First-principles data

ScHf3Ti2C (R3m, No. 160) by r2SCAN -> conventional cell volume (hexagonal axes, Z = 3) 389.8 Å³
Nb3Hf3GeSi2 (P-62m) by PET-OMat-S (machine-learned potential) -> conventional cell volume 162.2 Å³, number of formula units Z 1
TiZr3O8 (Pmm2, No. 25) by SevenNet-0 (machine-learned potential) -> conventional cell volume 137.2 Å³, number of formula units Z 1
CsHgCl (P4/nmm, No. 129) by HSE06 -> conventional cell volume (Z = 2) 255.7 Å³, volume per atom 42.61 Å³
CuGa2AsSe2 (I-4m2, No. 119) by PET-MAD-S 1.6 (machine-learned potential) -> conventional cell volume (Z = 2) 267.0 Å³
Cd2SeTe (C2/m, No. 12) by rev-vdW-DF2 -> conventional cell volume 444.9 Å³, number of formula units Z 4
TiNi3 (P63/mmc, No. 194) by r2SCAN -> conventional cell volume 273.4 Å³, number of formula units Z 6
Y5ScGa2O2 (Amm2, No. 38) by MACE-MPA-0 (machine-learned potential) -> conventional cell volume 409.8 Å³, number of formula units Z 2